Calculated properties

MgNbOsGa intermetallic [F-43m], substitutional scandium impurity at the magnesium site (Sc_Mg), sublattice concentration 1/8 by PBEsol+DMFT → largest screened d-shell local moment in the paramagnetic phase 0.018 Bohr magnetons, largest instantaneous d-shell moment m_inst 1.698 Bohr magnetons
Hf3VC2Si2 [P3m1] by PBEsol+DMFT → largest screened d-shell local moment in the paramagnetic phase 0.399 Bohr magnetons, largest instantaneous d-shell moment m_inst 1.834 Bohr magnetons, quasiparticle mass enhancement factor m*/mb 1.230
L21 TiCo2Al, substitutional tantalum impurity at the cobalt site (Ta_Co), sublattice concentration 1/16 by PBEsol+DMFT → largest screened d-shell local moment in the paramagnetic phase 0.388 Bohr magnetons, largest instantaneous d-shell moment m_inst 1.589 Bohr magnetons
Mn3Ag5 intermetallic [P2/m] by PBEsol+DMFT → largest screened d-shell local moment in the paramagnetic phase 3.801 Bohr magnetons, largest instantaneous d-shell moment m_inst 3.877 Bohr magnetons
Ti2Ag intermetallic [I4/mmm] by PBEsol+DMFT → largest screened d-shell local moment in the paramagnetic phase 0.113 Bohr magnetons, largest instantaneous d-shell moment m_inst 1.679 Bohr magnetons, quasiparticle mass enhancement factor m*/mb 1.174
silver cobalt nickel fluoride (AgCo2NiF8) [Cmmm] by PBEsol+DMFT (remark: not the ground state) → largest screened d-shell local moment in the paramagnetic phase 2.911 Bohr magnetons, largest instantaneous d-shell moment m_inst 2.926 Bohr magnetons
yttrium titanium nitride (YTi2N3) [P-3m1] by PBEsol+DMFT → largest screened d-shell local moment in the paramagnetic phase 0.071 Bohr magnetons, largest instantaneous d-shell moment m_inst 1.395 Bohr magnetons, quasiparticle mass enhancement factor m*/mb 1.160
ZnTi2O4 [Cmcm], on the lattice of ZnAl2O4 by PBEsol+DMFT → largest screened d-shell local moment in the paramagnetic phase 0.130 Bohr magnetons, largest instantaneous d-shell moment m_inst 1.353 Bohr magnetons, quasiparticle mass enhancement factor m*/mb 1.304
ZrNi2In5 [I4/mmm] by PBEsol+DMFT → largest screened d-shell local moment in the paramagnetic phase 0.041 Bohr magnetons, largest instantaneous d-shell moment m_inst 0.931 Bohr magnetons, quasiparticle mass enhancement factor m*/mb 1.122
IrNi7 intermetallic [Fm-3m], uniaxial strain ∥ [001]: -1.5% by PBEsol+DMFT → largest screened d-shell local moment in the paramagnetic phase 0.452 Bohr magnetons, largest instantaneous d-shell moment m_inst 1.048 Bohr magnetons, quasiparticle mass enhancement factor m*/mb 1.953
ZrTi4Se10 [P-3m1] by PBEsol+DMFT → largest screened d-shell local moment in the paramagnetic phase 0.062 Bohr magnetons, largest instantaneous d-shell moment m_inst 1.462 Bohr magnetons, quasiparticle mass enhancement factor m*/mb 1.083
Ta3TiMn8Ga4 intermetallic [Pm-3m] by PBEsol+DMFT → largest screened d-shell local moment in the paramagnetic phase 1.092 Bohr magnetons, largest instantaneous d-shell moment m_inst 2.195 Bohr magnetons, quasiparticle mass enhancement factor m*/mb 2.287
CoAu2Ni2 intermetallic [I4mm] by PBEsol+DMFT → largest screened d-shell local moment in the paramagnetic phase 1.501 Bohr magnetons, largest instantaneous d-shell moment m_inst 1.809 Bohr magnetons
rock-salt PbTe [Fm-3m], Ti substituting for Pb, 1 in 16 by PBEsol+DMFT → largest screened d-shell local moment in the paramagnetic phase 2.110 Bohr magnetons, largest instantaneous d-shell moment m_inst 2.331 Bohr magnetons
Fe3Sn intermetallic [P6_3/mmc], under uniaxial strain of +1% in the [1-100] direction, other dimensions fixed by PBEsol+DMFT → largest screened d-shell local moment in the paramagnetic phase 1.707 Bohr magnetons, largest instantaneous d-shell moment m_inst 2.278 Bohr magnetons, quasiparticle mass enhancement factor m*/mb 4.453
AgNCO [P21/m], Mn substituting for Ag, 1 in 8 by PBEsol+DMFT → largest screened d-shell local moment in the paramagnetic phase 4.248 Bohr magnetons, largest instantaneous d-shell moment m_inst 4.318 Bohr magnetons
Ru2Co5Ni3 [P3m1] by PBEsol+DMFT → largest screened d-shell local moment in the paramagnetic phase 1.043 Bohr magnetons, largest instantaneous d-shell moment m_inst 1.703 Bohr magnetons
Ag4CuNiAl2Te8 [C2] by PBEsol+DMFT → largest screened d-shell local moment in the paramagnetic phase 0.283 Bohr magnetons, largest instantaneous d-shell moment m_inst 1.044 Bohr magnetons, quasiparticle mass enhancement factor m*/mb 1.159
chromium boride (CrB3) [R-3m] by PBEsol+DMFT → largest screened d-shell local moment in the paramagnetic phase 0.092 Bohr magnetons, largest instantaneous d-shell moment m_inst 1.848 Bohr magnetons, quasiparticle mass enhancement factor m*/mb 1.164
manganese iron silicide (MnFe2Si) [Fm-3m], substitutional silver impurity at the manganese site (Ag_Mn), sublattice concentration 1/8 by PBEsol+DMFT → largest screened d-shell local moment in the paramagnetic phase 2.725 Bohr magnetons, largest instantaneous d-shell moment m_inst 3.059 Bohr magnetons
BaCuCrAs2 [I-4m2] by PBEsol+DMFT → largest screened d-shell local moment in the paramagnetic phase 2.964 Bohr magnetons, largest instantaneous d-shell moment m_inst 3.374 Bohr magnetons
La2Fe2O3S2 [I4/mmm], uniaxial strain ∥ [110]: +1.2% by PBEsol+DMFT → largest screened d-shell local moment in the paramagnetic phase 3.789 Bohr magnetons, largest instantaneous d-shell moment m_inst 3.820 Bohr magnetons
palladium sulfide (Pd2S) [P6_3/mmc] by PBEsol+DMFT → largest screened d-shell local moment in the paramagnetic phase 0.048 Bohr magnetons, largest instantaneous d-shell moment m_inst 0.827 Bohr magnetons, quasiparticle mass enhancement factor m*/mb 1.091
WRu4Al3 [I4/mmm] by PBEsol+DMFT → largest screened d-shell local moment in the paramagnetic phase 0.000 Bohr magnetons, largest instantaneous d-shell moment m_inst 1.421 Bohr magnetons, quasiparticle mass enhancement factor m*/mb 1.100
TaNb2Co9 intermetallic [R-3m], (0001)-oriented surface, d_slab = 6.2 Å by PBEsol+DMFT → largest screened d-shell local moment in the paramagnetic phase 0.487 Bohr magnetons, largest instantaneous d-shell moment m_inst 1.769 Bohr magnetons, quasiparticle mass enhancement factor m*/mb 1.736
scandium vanadium iridium boride (Sc2VIr5B2) [P4/mbm], substitutional carbon impurity at the boron site (C_B), sublattice concentration 1/8 by PBEsol+DMFT → largest screened d-shell local moment in the paramagnetic phase 0.816 Bohr magnetons, largest instantaneous d-shell moment m_inst 1.943 Bohr magnetons
sodium rhodium selenide (NaRhSe2) [R-3m], at the lattice parameters of NaRhS2 by PBEsol+DMFT → largest screened d-shell local moment in the paramagnetic phase 0.000 Bohr magnetons, largest instantaneous d-shell moment m_inst 1.150 Bohr magnetons
Ti3Ta3Al2C4 [P-3m1] by PBEsol+DMFT → largest screened d-shell local moment in the paramagnetic phase 0.000 Bohr magnetons, largest instantaneous d-shell moment m_inst 1.533 Bohr magnetons, quasiparticle mass enhancement factor m*/mb 1.052
Rb2VCl4Br2 [I4/mmm] by PBEsol+DMFT → largest screened d-shell local moment in the paramagnetic phase 1.084 Bohr magnetons, largest instantaneous d-shell moment m_inst 1.691 Bohr magnetons
nickel copper hydride (NiCuH6) [R-3] by PBEsol+DMFT → largest screened d-shell local moment in the paramagnetic phase 0.034 Bohr magnetons, largest instantaneous d-shell moment m_inst 0.896 Bohr magnetons, quasiparticle mass enhancement factor m*/mb 1.027
Ti3Mo2 intermetallic [R-3m] by PBEsol+DMFT → largest screened d-shell local moment in the paramagnetic phase 0.168 Bohr magnetons, largest instantaneous d-shell moment m_inst 1.745 Bohr magnetons, quasiparticle mass enhancement factor m*/mb 1.163
FeCo3Pt [P21/m] by PBEsol+DMFT → largest screened d-shell local moment in the paramagnetic phase 2.399 Bohr magnetons, largest instantaneous d-shell moment m_inst 2.703 Bohr magnetons